compound  space group  theory  estimated energy gap from the Eu²⁺ 5d level to the bottom of the conduction band [eV]
KCaP  P4/nmm  r2SCAN+U, at the ground state's structure  0.28